Calculations on gamma-VH2 in Fm-3m with DFT (LDA) yield a volume of the unit cell of 70.66 Å³, a number of formula units Z of 4 and a volume per atom of 5.888 Å³. With rev-vdW-DF2, we obtain for rhombohedral Li2MgPd2 in #166 a conventional cell volume (hexagonal axes) of 224.8 Å³, a number of atoms in the cell of 15 and a volume per atom of 14.99 Å³. With DFT (r2SCAN), we obtain for orthorhombic Ni2Ir in #71 a unit cell volume of 72.00 Å³ and a number of atoms in the cell of 6. Calculations on LaFePS in P4/nmm with MACE-MPA-0 (machine-learned potential) yield a unit cell volume of 143.5 Å³, a number of formula units Z of 2 and a volume per atom of 17.94 Å³.